* elpasolite YKRb2F6 (space group #225): HSE06 volume of the unit cell 828.8 Å³, number of atoms in the cell 40
* double perovskite InAgCs2F6 (space group #225): r2SCAN volume of the conventional unit cell 742.9 Å³, number of atoms in the cell 40
* Ga3Cu3Mo (space group #146): r2SCAN unit cell volume (hexagonal axes, Z = 3) 293.2 Å³, volume per atom 13.96 Å³
* TeCl (space group #2): r²SCAN+D3(BJ) unit-cell volume 235.9 Å³, number of atoms in the cell 8
* PdTiSi2 (space group #11): PBEsol unit-cell volume (Z = 2) 117.5 Å³
* In4SeS (space group #38): MACE-MPA-0 (machine-learned potential) volume of the unit cell 329.8 Å³, number of formula units Z 2
* Zn4AgCu3Hf4Mg4 (space group #215): PET-MAD-S 1.6 (machine-learned potential) unit cell volume 265.5 Å³, number of atoms in the cell 16, volume per atom 16.59 Å³
* HfZnGaAl (space group Pmmm): r2SCAN unit cell volume 64.76 Å³, number of atoms in the cell 4